Computed values

We ran DFT (PBEsol) on spinel iron chromium sulfide and found that its volume of the unit cell (Z = 8) is 911.1 Å³. When NbTlNa2O4 (space group I-42m) is calculated with DFT (PBEsol), the unit cell volume is 260.5 Å³, the number of atoms in the cell is 16 and the volume per atom is 16.28 Å³. We ran r2SCAN+D3(BJ)-ATM on C14H14Cl2N2OZn (space group P-1) and found that its cell volume V is 725.9 Å³ and its number of formula units Z is 2. When Al2Cu2STe3 (space group C2) is calculated with HSE06 hybrid DFT, the volume of the unit cell is 401.3 Å³ and the number of formula units Z is 2. When ordered Ta0.5Nb0.5As0.5P0.5 (space group P3m1) is calculated with MACE-MPA-0 (machine-learned potential), the unit cell volume is 65.35 Å³ and the number of atoms in the cell is 4. We ran PET-OMAD-S (machine-learned potential) on ordered W0.5Mo0.5Ru2Ag (space group Amm2) and found that its volume of the conventional unit cell is 232.2 Å³ and its number of atoms in the cell is 16. When HfFeMnN3 (space group R3m) is calculated with r2SCAN meta-GGA, the cell volume (hexagonal axes) is 209.7 Å³ and the number of formula units Z is 3. When MoNbN (space group P31m) is calculated with optB88-vdW, the cell volume V (9 atoms) is 116.8 Å³. We ran r2SCAN+rVV10 on Sn2TiO4 (space group P4_2/mbc) and found that its volume of the unit cell (Z = 4) is 424.5 Å³ and its volume per atom is 15.16 Å³. When Sn2CaSr3O8 (space group Pm) is calculated with vdW-DF3-opt1, the unit cell volume is 200.1 Å³ and the number of formula units Z is 1. We ran DFT (PBEsol) on AgAu4 (space group P-1) and found that its unit cell volume is 84.55 Å³, its number of formula units Z is 1 and its volume per atom is 16.91 Å³. When PbGaZn2Li (space group I-4m2) is calculated with AM05, the unit cell volume (Z = 2) is 211.0 Å³. When MoSc2O6 (space group P4_2/mnm) is calculated with r2SCAN meta-GGA, the cell volume V (Z = 2) is 210.2 Å³. When silicon (Si) (space group Cmcm) is calculated with PET-MAD-S 1.6 (machine-learned potential), the volume of the conventional unit cell is 161.7 Å³, the number of atoms in the cell is 8 and the volume per atom is 20.21 Å³. We ran r2SCAN meta-GGA on TaNiIrZn (space group I-4m2) and found that its unit-cell volume is 110.9 Å³, its number of atoms in the cell is 8 and its volume per atom is 13.86 Å³. We ran PET-MAD-S 1.6 (machine-learned potential) on ZrGe (space group Fm-3m) and found that its volume of the conventional unit cell is 163.2 Å³ and its number of formula units Z is 4. We ran DFT (PBEsol) on NiNbNO (space group P4/nmm) and found that its conventional cell volume (8 atoms) is 73.93 Å³. When ordered Mg0.75Zn0.25Ge0.5Si0.5N2 (space group P1) is calculated with DFT (PBEsol), the volume of the conventional unit cell is 177.4 Å³ and the number of atoms in the cell is 16. When PbTaSe2 (space group P-6m2) is calculated with DFT (PBE), the conventional cell volume is 99.76 Å³ and the number of atoms in the cell is 4. When cadmium hafnate (CdHfO3) (space group R3c) is calculated with DFT (PBEsol), the volume of the unit cell (hexagonal axes) is 379.9 Å³, the number of formula units Z is 6 and the volume per atom is 12.66 Å³. When Ta3NbRu4 (space group I4/mmm) is calculated with SevenNet-l3i5 (machine-learned potential), the volume of the conventional unit cell is 257.7 Å³, the number of formula units Z is 2 and the volume per atom is 16.11 Å³. When In3Ga2As2Sb3 (space group C2) is calculated with SevenNet-l3i5+D3(BJ) (machine-learned potential), the cell volume is 592.2 Å³ and the number of formula units Z is 2. We ran r2SCAN meta-GGA on Sn2NiCu5 (space group R3m) and found that its unit-cell volume (hexagonal axes) is 329.7 Å³, its number of atoms in the cell is 24 and its volume per atom is 13.74 Å³. When Bi2OS2 (space group P4/nmm) is calculated with PBE+D3(BJ), the unit cell volume is 215.7 Å³ and the number of atoms in the cell is 10.